Calculated properties

We ran r²SCAN on LaSi₂ (No. 191) and found that its hyperbolic window width is 0.00 eV and its mean ε2 over 800–2500 nm (interband only, no Drude term) is 37.
We ran PBEsol+DMFT on CoPb8 (P-62m) and found that its largest paramagnetic-state d-shell local moment at long times is 0.496 μ_B, its largest instantaneous d-shell magnetic moment is 1.443 μ_B and its QP mass enhancement is 1.337.
When Mg₃Co₉Si₁₆O₃₉(CN)F₉ (No. 1) is calculated with r²SCAN+U+rVV10, the B_0 is 66 GPa.
When Ti2GaC MAX phase (P63/mmc) is calculated with r²SCAN, the critical temperature T_c (Coulomb pseudopotential μ* = 0.10) is 0.00 K and the critical temperature T_c (Coulomb pseudopotential μ* = 0.16) is 0.00 K.
When Tl2AgBrCl3 (Amm2) is calculated with r²SCAN+rVV10, the computed direct gap E_g^dir is 0.45 eV and the computed band gap with SOC is 0.29 eV.
We ran r²SCAN+rVV10 with HSE06 band edges on S_Br in K₂SeBr₆ (No. 128) (reduced coordinates (0, 0, 0.24), position 4e) and found that its zero-phonon line for electron capture in charge state 0 is 1.32 eV, its relaxation energy for electron capture in charge state 0 is 0.97 eV, its mean energy of the phonons coupled to electron capture by a center of charge 0 is 20 meV, its HR factor S, lower limit (e⁻ capture, charge state 0) is 49.7 and its configuration-coordinate crossing-point barrier for electron capture by the 0 charge state is 0.03 eV.
We ran r²SCAN+rVV10 on SiSb₄ (No. 88) and found that its mass per unit volume is 5.71 g/cc, its E_hull (compound itself excluded from the hull) is 373 meV atom⁻¹, its E_coh is 2.83 eV atom⁻¹ and its N(E_F) is 0.34 per eV per atom.
When Ni₂Te₃O₈ (No. 15) is calculated with r²SCAN+U, the effective electron mass at 39° to the c direction is 1.8 m0, the electron effective mass along the b axis is 2.7 m0 and the electron effective mass at 39° from the normal to the bc plane is 3.9 m0.
When BiCoVO₅ (No. 2) is calculated with r²SCAN+U, the volume per atom is 13.6 Å³ per atom.
When 1T-HfS₂ is calculated with r²SCAN+SOC (remark: The undoped crystal's own electrons and holes change the coefficient by 10 μV/K or more up to 10¹⁸ per cm³ at 900 K, and the second set's often at heavier doping and lower temperature too. Those values hang on the gap, and on giving electrons and holes the same relaxation time. r2SCAN usually makes a gap too narrow. HSE06 gives these bands a gap of 1.84 eV), the undoped Seebeck coefficient at 600 K in the density-of-states scattering model is 171 μV/K and the undoped Seebeck coefficient at 900 K in the density-of-states scattering model is 152 μV/K.
We ran HSE on the FrKI₂ (112̄0) surface (No. 166) (13.0 Å thin film) and found that its computed energy gap is 4.16 eV.
When v_S in wurtz-kesterite Cu₂ZnSiS₄ (on the 2a site, fractional coordinates 0.62, 0.14, 0.99) is calculated with r²SCAN with HSE06 band edges, the number of unpaired electrons in the +2 charge state is 0.00, the number of unpaired electrons in the 0 charge state is 0.00, the number of unpaired electrons in the -1 charge state is 1 and the number of unpaired electrons in the -2 charge state is 0.00.